DFT results

Q: What does r²SCAN give for Sr2Mg5Ag5 (Pmmm)?
A: The conventional cell volume is 282.0 Å³ and the number of atoms in the cell is 12.

Task: estimate the GFN1-xTB (tight binding) result for Sn2Si5C6Ge (R3m).
Answer: conventional cell volume (hexagonal axes) 547.3 Å³, number of formula units Z 3 and volume per atom 13.03 Å³

Task: estimate the PBEsol result for Nb2AlC (R-3m).
Answer: conventional cell volume (hexagonal axes, 12 atoms) 174.9 Å³

Q: What does r²SCAN give for Cu2InGaSeS3 (P1)?
A: The conventional cell volume is 165.0 Å³ and the number of formula units Z is 1.